DFT results

formula  space group  theory  remark  result
SnGe3S4  Pm  r²SCAN and r²SCAN+rVV10  signs depend on the cell's orientation  r42 Pockels coefficient 0.24 pm/V; r23 Pockels coefficient 0.23 pm/V; r31 Pockels coefficient 0.20 pm/V; r21 Pockels coefficient -0.12 pm/V
orthorhombic Sc3AsO7  C222_1, orthorhombic  r2SCAN  signs depend on the cell's orientation  r63 Pockels coefficient -1.47 pm/V; r52 Pockels coefficient -0.09 pm/V; r41 Pockels coefficient 0.04 pm/V